DFT results

- half-Heusler MgPdSb (space group F-43m): r2SCAN+SOC unit-cell volume 249.3 Å³, number of formula units Z 4
- CdSe (space group Fm-3m): MACE-MPA-0 (machine-learned potential) unit-cell volume 189.3 Å³, number of formula units Z 4, volume per atom 23.67 Å³
- Sr(NO2)2·H2O (space group P21, #4): r2SCAN meta-GGA unit-cell volume (40 atoms) 494.8 Å³, volume per atom 12.37 Å³
- NbSn2S3Se3 (space group P3m1, #156): DFT-LDA unit-cell volume 194.6 Å³, number of formula units Z 1, volume per atom 21.63 Å³
- NiAg9 (space group P-6m2, #187): r2SCAN meta-GGA unit-cell volume (Z = 1) 166.9 Å³
- SrMg2ZnGa (space group I4mm, #107): DFT-LDA unit-cell volume (10 atoms) 225.3 Å³
- GaAlP2 (space group Cm, #8): SevenNet-l3i5 (machine-learned potential) unit-cell volume (24 atoms) 500.3 Å³, volume per atom 20.84 Å³
- TaNb2AuC2S (space group R3m, #160): r2SCAN meta-GGA unit-cell volume (hexagonal axes, 21 atoms) 296.9 Å³
- Ti2As (space group I4/mmm): BEEF-vdW unit-cell volume 192.9 Å³, number of formula units Z 4, volume per atom 16.07 Å³
- Y5Zr (space group Amm2, #38): r2SCAN meta-GGA unit-cell volume 376.8 Å³, number of atoms in the cell 12
- Pb7O4(BO3)Br3 (space group C2/c, #15): HSE06 hybrid DFT unit-cell volume 3174 Å³, number of atoms in the cell 144
- TaCo8 (space group I4/mmm, #139): EAM (force field) unit-cell volume 211.8 Å³, number of atoms in the cell 18
- Y4As3Te (space group Pmmm, #47): r2SCAN+rVV10 unit-cell volume 204.2 Å³, number of formula units Z 1
- PaPSe (space group I4/mmm, #139): r2SCAN meta-GGA unit-cell volume 255.4 Å³, number of formula units Z 4, volume per atom 21.28 Å³
- Ba2YV3O8 (space group Cmmm, #65): PBE+U unit-cell volume (28 atoms) 381.6 Å³
- Hf3Ag (space group Pm-3m, #221): DFT (PBE) unit-cell volume 83.25 Å³, number of atoms in the cell 4